First-principles data

compound & space group & functional & result \\
\hline
Cs2MgSn2Sb4 & Ibam & PBE & computed direct band gap 0.53 eV \\
Hg2CdO2(SeO4) & P-1 & HSE06 & computed direct band gap 2.74 eV \\
Ra2P2Se6 & P21/c & HSE06 & computed direct band gap 3.16 eV; computed band gap with SOC 2.94 eV \\
Cr2TaO6 & P21 & HSE06+D3 & computed direct band gap 1.51 eV; ρ_calc 6.92 g/cc \\
cubic Rb2SnI6 & - & HSEsol & computed direct band gap 0.79 eV; ρ_calc 4.58 g/cc; ΔE vs. competing phases 8 meV/atom \\
CaTa2O6 & Cmc21 & r²SCAN & computed direct band gap 4.89 eV \\
ZnNiPt2O6 & Cmmm & HSE06 & computed direct band gap 2.75 eV \\
CsZnCrSe3 & Cmcm & r2SCAN+rVV10 & computed direct band gap 0.50 eV \\
Cs2Nb3O5F7 & C2/c & r2SCAN+rVV10 & computed direct band gap 3.76 eV \\
AgCuF4 & P21/c & HSE06 & computed direct band gap 2.79 eV \\
KGdSnTe4 & P21 & r2SCAN+rVV10 & computed direct band gap 1.14 eV \\
SrMg4GeSb2 & R-3m & HSE06 & computed direct band gap 1.48 eV \\